Computed values

Within HSE06+D3, MgThN2 in R-3m is found to have a net magnetic moment of 0.00 μB/formula unit. Ca2La2Ag2Se3S3 in Pmn21 was studied in r2SCAN meta-GGA, where its magnetic moment equals 0.00 μB/formula unit. NaBaAs in P63/mmc was studied in DFT (PBE), where its net moment per formula unit equals 0.00 μB. Within r2SCAN meta-GGA, uranyl fluoride in R-3m is found to have a total spin moment per formula unit of 0.00 μB. Within r²SCANh, Mg2NbO3(BO3) in R3 is found to have a total magnetic moment per formula unit of 0.00 μB. HfPtCo4 in F-43m was studied in r2SCAN meta-GGA (remark: another spin order may be lower), where its net magnetic moment equals 6.50 μB per formula unit. Co2Pt2SiGe in P-6m2 was studied in DFT (PBEsol) (remark: another spin order may be lower), where its M_tot equals 1.48 μB per formula unit. Li2ScCu2As2 in R-3m was studied in DFT (PBEsol), where its magnetic moment per formula unit equals 0.00 μB. Within r²SCAN+rVV10, Y2TaTe5 in P63/mmc (remark: the magnetic order is undecided) is found to have a total magnetic moment per formula unit of 1.00 μB. Within r2SCAN meta-GGA, LiTiCu4 in F-43m is found to have a total spin moment per formula unit of 0.00 μB. Within r2SCAN meta-GGA, Ba2HfTiO6 in P4mm is found to have a total magnetic moment of 0.00 μB per formula unit. Lu3Ni6Si2 in Im-3m was studied in r2SCAN meta-GGA, where its total magnetic moment per formula unit equals 0.00 μB. Within r2SCAN meta-GGA, Mn2ZnGa in I4/mmm is found to have a total magnetic moment per formula unit of 0.00 μB. Within r²SCAN+rVV10, NdYI3 in C2/m (remark: 4f moments left out) is found to have a net moment per formula unit of 0.00 μB. titanium nitride was studied in DFT (PBEsol), where its magnetic moment per formula unit equals 0.00 μB. Lu3Co3Bi4 in I-43d was studied in DFT (PBE) (remark: another spin order may be lower), where its net moment equals 2.05 μB/formula unit. Within HISS, BaSrCaFeSe6 in P42/mmc (remark: another spin order may be lower) is found to have a total magnetic moment per formula unit of 1.04 μB. Within r2SCAN meta-GGA, CsNp2O7 in Pc is found to have a total spin moment of 0.00 μB per formula unit. GdHg5 in P-62m was studied in r2SCAN meta-GGA, where its total spin moment per formula unit equals 0.00 μB. Within DFT (PBEsol), Zn2AuAlS4 in I-42m is found to have a net moment of 0.00 μB/formula unit. CdBeS2 in I-42d was studied in r²SCAN+rVV10, where its magnetic moment equals 0.00 μB/formula unit. Co2FeSe3 in R-3c was studied in r²SCAN+rVV10 (remark: the magnetic order is undecided), where its magnetic moment equals 0.00 μB/formula unit. ThMo6Se8 in R-3 was studied in r²SCAN+rVV10, where its total magnetic moment per formula unit equals 0.00 μB. L21 MgNi2Sn was studied in r2SCAN meta-GGA, where its total magnetic moment equals 0.00 μB/formula unit. GeSiF8 in I41/a was studied in r²SCAN+D4, where its magnetic moment per formula unit equals 0.00 μB. La8Ni2Ru in C2/m was studied in r2SCAN meta-GGA, where its magnetic moment per formula unit equals 0.95 μB. PtNi6Cu in P4/mmm was studied in DFT (PBEsol) (remark: another spin order may be lower), where its magnetic moment equals 3.71 μB per formula unit. Within r2SCAN meta-GGA, Zr4Co2N in Fd-3m is found to have a magnetic moment of 0.00 μB/formula unit. Within DFT (PBEsol), Eu2STe in P4/mmm (remark: another spin order may be lower) is found to have a magnetic moment of 13.91 μB/formula unit. Within r²SCAN+rVV10, Cu3MoCl6 in R-3 is found to have a total magnetic moment per formula unit of 0.00 μB. Within HSE06 hybrid DFT, strontium metatantalate in Aea2 is found to have a magnetic moment of 0.00 μB/formula unit. Within r²SCAN+rVV10, RbMn2AsS in Pnma is found to have a magnetic moment per formula unit of 0.00 μB.